Calculated properties

hexagonal cadmium sulfide (P6$_{3}$mc, #186), (10$\bar{1}$0) facet, top layer half a plane of Cd$_{2}$S$_{2}$, then CdS, from the bulk band edges by r2SCAN+rVV10 => surface electron affinity (EA) 4.90 eV [measured: CdS (wurtzite, P63mc): surface electron affinity 4.73 eV]
triclinic Pd$_{3}$(AsO$_{4}$)$_{2}$ (P$\bar{1}$, #2), (001) facet, top layer O, then PdO, from the bulk band edges by HSE06 => surface electron affinity (EA) 4.12 eV
CsHg2InSe4 (I222), (001) surface, 13.8 Å film by HSE06 => surface electron affinity (EA) 3.69 eV
K3YV2O8 (P-3m1), (01-12) surface, ending in O over KO, from the bulk band edges by HSE06 => surface electron affinity (EA) 2.52 eV
orthorhombic cesium chromate (Pnma, #62), (101) facet, top layer 2 O, then Cs, from the bulk band edges by r2SCAN => surface electron affinity (EA) 2.61 eV
Zn2Si2As3P (C2), (11-1) surface, ending in SiAs over ZnAs, from the bulk band edges by r2SCAN => surface electron affinity (EA) 3.88 eV
monoclinic IrInO$_{4}$ (P2$_{1}$/c, #14), (001) facet, 5.2 Å thick film by TASK => surface electron affinity (EA) 5.47 eV
Tl2HfSe3 (P21/m), sheet, 1 layer by HSE06 => surface electron affinity (EA) 2.92 eV
tetragonal CuFe$_{2}$InSe$_{4}$ (I$\bar{4}$2m, #121), (112) facet, top layer CuFe$_{2}$In, then Se, from the bulk band edges by r2SCAN => surface electron affinity (EA) 4.02 eV
orthorhombic BaAl$_{4}$O$_{7}$ (Pnma, #62), (100) facet, top layer 2 O, then BaAl$_{2}$O, from the bulk band edges by r2SCAN => surface electron affinity (EA) 3.53 eV
trigonal LaCrTeO$_{6}$ (P$\bar{3}$1c, #163), (10$\bar{1}$2) facet, top layer 2 O, then 2 O and CrTe, from the bulk band edges by HSE06 => surface electron affinity (EA) 2.81 eV
triclinic FeMo$_{3}$S$_{4}$ (P$\bar{1}$, #2), (010) facet, top layer FeS, then S, from the bulk band edges by r2SCAN => surface electron affinity (EA) 4.56 eV